Calculated properties

compound & space group & case & theory & Seebeck coefficient at 600 K and an electron concentration of 10²¹ cm⁻³ with a scattering rate proportional to the density of states [μV K⁻¹] & S (p-type, 10²¹ cm⁻³, 600 K, 1/τ ∝ DOS) [μV K⁻¹] \\
\hline
CsCu$_3$O$_2$ & P$\bar{3}$m1, trigonal & temperature: 600, bands: hse06, doping: 21 & Boltzmann transport with scattering in proportion to the density of states (r²SCAN's bands fitted to HSE06's, with spin-orbit coupling) & -62 & 96 \\